Calculated properties

PBE gives tetragonal LaCo<sub>2</sub>As<sub>2</sub> (space group #139) a cell volume (10 atoms) of 174.5 Å³. MACE-MPA-0 (machine-learned potential) gives tetragonal MgAu<sub>3</sub> (space group #139) a cell volume of 142.8 Å³ and a number of atoms in the cell of 8. r2SCAN predicts that Sr7LaPt2 (space group Cmmm) has a cell volume of 900.0 Å³ and a number of atoms in the cell of 20. PBEsol gives cubic CaPdAu<sub>4</sub> (space group #216) a cell volume (Z = 4) of 451.1 Å³ and a volume per atom of 18.80 Å³. LDA gives rhombohedral LaNiCuZn (space group #160) a cell volume (hexagonal axes) of 209.9 Å³, a number of formula units Z of 3 and a volume per atom of 17.50 Å³. r2SCAN+rVV10 gives tetragonal ZrPt<sub>6</sub>Sn (space group #123) a cell volume (Z = 1) of 129.0 Å³. HSE06 predicts that rhombohedral cadmium hexafluorozirconate (CdZrF<sub>6</sub>) (space group #148) has a cell volume (hexagonal axes) of 459.0 Å³, a number of formula units Z of 3 and a volume per atom of 19.13 Å³. r2SCAN predicts that trigonal MgIn<sub>2</sub>HfO<sub>6</sub> (space group #164) has a cell volume (10 atoms) of 126.7 Å³. LDA predicts that cubic LuCo<sub>2</sub>Al (space group #225) has a cell volume of 213.0 Å³ and a number of formula units Z of 4. r2SCAN predicts that orthorhombic YSeO (space group #64) has a cell volume of 432.5 Å³ and a number of formula units Z of 8. PET-OMat-S (machine-learned potential) predicts that cubic RbMgNdHg (space group #216) (remark: not the ground state) has a cell volume (Z = 4) of 534.9 Å³ and a volume per atom of 33.43 Å³. WC gives YGaO2S (space group P4mm) a cell volume of 77.34 Å³ and a number of atoms in the cell of 5. PBEsol predicts that monoclinic Zn<sub>4</sub>SeS<sub>2</sub>Te (space group #8) has a cell volume (16 atoms) of 353.1 Å³. PBEsol gives hexagonal BaHSI (space group #186) a cell volume of 258.2 Å³ and a number of atoms in the cell of 8. r2SCAN predicts that triclinic Zn<sub>16</sub>NbSi<sub>15</sub>O<sub>48</sub> (space group #1) has a cell volume of 893.6 Å³, a number of atoms in the cell of 80 and a volume per atom of 11.17 Å³. r2SCAN predicts that orthorhombic ThRu<sub>4</sub>As<sub>10</sub>P<sub>2</sub> (space group #44) has a cell volume (34 atoms) of 605.5 Å³ and a volume per atom of 17.81 Å³. MACE-MPA-0 (machine-learned potential) gives tetragonal Ba<sub>2</sub>Lu<sub>2</sub>O<sub>5</sub> (space group #123) a cell volume of 158.2 Å³ and a number of atoms in the cell of 9. r2SCAN gives tetragonal TiVSb (space group #129) a cell volume of 106.9 Å³ and a number of atoms in the cell of 6. PBEsol gives cubic IrZn<sub>7</sub> (space group #225) a cell volume (32 atoms) of 436.5 Å³. PBE predicts that silver (Ag) has a cell volume of 71.34 Å³ and a number of atoms in the cell of 4. rVV10 predicts that C12H4P2Se2 (space group P-1) has a cell volume of 561.9 Å³, a number of atoms in the cell of 40 and a volume per atom of 14.05 Å³. HSE06 gives orthorhombic CsAl<sub>2</sub>OF<sub>5</sub> (space group #74) a cell volume (36 atoms) of 480.6 Å³. r2SCAN predicts that PdGa2O5 (space group C2/c) has a cell volume (64 atoms) of 699.5 Å³. LDA predicts that rhombohedral CdTi<sub>2</sub>Si (space group #166) has a cell volume (hexagonal axes, 12 atoms) of 208.7 Å³ and a volume per atom of 17.39 Å³. PBEsol+U gives VTlF3 (space group Pm-3m) a cell volume (5 atoms) of 72.93 Å³. PBEsol predicts that Mn2OSe (space group R-3m) has a cell volume (hexagonal axes) of 158.9 Å³ and a number of atoms in the cell of 12. PBE+D3(BJ) gives γ-gallium selenide a cell volume (hexagonal axes, 12 atoms) of 294.4 Å³. SevenNet-l3i5 (machine-learned potential) gives cubic W<sub>3</sub>SnC (space group #221) a cell volume of 76.46 Å³ and a number of atoms in the cell of 5. PET-OMat-S (machine-learned potential) gives TiGe2O6 (space group C222) a cell volume (18 atoms) of 326.2 Å³. rev-vdW-DF2 predicts that monoclinic ZnHg<sub>2</sub>S<sub>2</sub>Se (space group #5) has a cell volume (Z = 2) of 276.6 Å³. r2SCAN predicts that trigonal Ba<sub>2</sub>LaZnTe<sub>2</sub> (space group #164) has a cell volume (6 atoms) of 237.1 Å³. r2SCAN+D3(BJ) gives monoclinic Cu<sub>2</sub>VTeS<sub>3</sub> (space group #8) a cell volume of 304.6 Å³, a number of formula units Z of 2 and a volume per atom of 21.76 Å³.